Computed values

Mg₂SiO₄ (space group Cmc2₁), interstitial silicon; DD-RSH-CAM (remark: further charges may be stable); transition level above valence band (+4/+2): 4.03 eV; transition level below conduction band (+4/+2): 4.67 eV; transition level above valence band (+2/0): 6.17 eV; transition level below conduction band (+2/0): 2.54 eV
Sc₂PO (space group R3̄m); r2SCAN meta-GGA; colour CIELAB (L*): 62; colour CIELAB (a*): 7; colour CIELAB (b*): -4; colour CIELAB (C*): 8
MgCoB (space group P4/nmm); DFT (PBEsol); bulk modulus: 108 GPa
Pnma YAlO3(100) on Pnma GdAlO3(100); r²SCAN+rVV10; work of separation: 3.96 J/m²; shortest distance across: 1.90 Å; interface dipole: -0.11 eV
NaFeF₃ (space group Cmcm); r²SCAN+U (remark: without LO-TO splitting); top optical phonon: 468 cm⁻¹
SrNH (space group Pnma), hole carriers; r²SCAN + SOC; Seebeck coefficient at 300 K (doping 1e+18 per cm³): 535 μV/K; Seebeck coefficient at 300 K (doping 1e+19 per cm³): 341 μV/K; Seebeck coefficient at 300 K (doping 1e+20 per cm³): 178 μV/K; Seebeck coefficient at 300 K (doping 1e+21 per cm³): 80 μV/K
CaPdSi (space group Imm2); r2SCAN meta-GGA; electrons per atom (filled shells, Pd 4d): 9.5; band centre from the Fermi level (filled shells, Pd 4d): -3.22 eV; electrons per atom (filled shells, Si 3p): 3.3; band centre from the Fermi level (filled shells, Si 3p): -2.69 eV
SrMgAu₂ (space group R3̄m); r2SCAN meta-GGA; interband ε2 (3 eV): 3.7; interband ε2 (5 eV): 4.1
Cs₃Na₂ZnF₉ (space group P3̄m1); HSE06 hybrid DFT; calculated gap of one spin: 8.95 eV
La₆MnBr₁₀ (space group P1̄); r²SCAN+rVV10; nearest neighbours (La–Mn): 2.71 Å; nearest neighbours (La–Br): 3.02 Å
LiTl₃Zr₃S₈ (space group R3̄m); r2SCAN meta-GGA; nearest neighbours (Zr–S): 2.55 Å; nearest neighbours (Li–S): 2.65 Å; nearest neighbours (Tl–S): 3.14 Å
IrPtGe2 (space group Pmn21); r2SCAN meta-GGA; states at the Fermi level per eV per atom of its element (Ir 5d): 0.18; states at the Fermi level per eV per atom of its element (Pt 5d): 0.082; states at the Fermi level per eV per atom of its element (Ge 4s): 0.023; states at the Fermi level per eV per atom of its element (Ge 4p): 0.11